Q: What does SevenNet-0 (machine-learned potential) give for tetragonal Al₇GaSr₂ in P-4m2?
A: The unit-cell volume is 223.7 Å³ and the number of formula units Z is 1.

Q: What does r²SCAN give for Tl2Ta3NbO11 in C2/c?
A: The unit-cell volume is 863.6 Å³, the number of formula units Z is 4 and the volume per atom is 12.70 Å³.

Q: What does r²SCAN give for Rb3LuF6 in P21/c?
A: The unit-cell volume is 408.2 Å³, the number of atoms in the cell is 20 and the volume per atom is 20.41 Å³.

Task: estimate the non-SCC DFTB (tight binding) result for alpha-Si₃N₄ in P31c.
Answer: unit-cell volume 291.0 Å³ and number of atoms in the cell 28

Task: estimate the PBE+U result for monoclinic Ga₂MnAs₃O₁₂ in C2.
Answer: unit-cell volume 544.0 Å³, number of atoms in the cell 36 and volume per atom 15.11 Å³

Task: estimate the GGA-PBEsol result for orthorhombic Al₃B₈ in Fmmm.
Answer: unit-cell volume (Z = 4) 388.5 Å³

Q: What does GGA-PBE give for CsCl-type AlCo?
A: The unit-cell volume (2 atoms) is 23.33 Å³ and the volume per atom is 11.66 Å³.

Q: What does r²SCAN give for AgCu2Al in P4/mmm?
A: The unit-cell volume is 54.54 Å³, the number of atoms in the cell is 4 and the volume per atom is 13.64 Å³.

Q: What does GGA-PBEsol give for monoclinic Al₅Cu₂NiRu₂ in Cm?
A: The unit-cell volume (Z = 2) is 280.6 Å³ and the volume per atom is 14.03 Å³.

Q: What does GGA-PBE give for tetragonal BiOBr in P4/nmm?
A: The unit-cell volume is 147.4 Å³ and the number of formula units Z is 2.

Q: What does HSE06 give for BaSr2InO in P4/mmm?
A: The unit-cell volume is 150.1 Å³ and the number of atoms in the cell is 5.

Q: What does r2SCAN+rVV10 give for orthorhombic NiBeMg₅O₈ in Immm?
A: The unit-cell volume (Z = 2) is 272.4 Å³.